Simulation summary

Q: What does MACE-MPA-0 (machine-learned potential) give for ZnBeSe2 (R3m, No. 160)?
A: The unit cell volume (hexagonal axes, 12 atoms) is 247.8 Å³.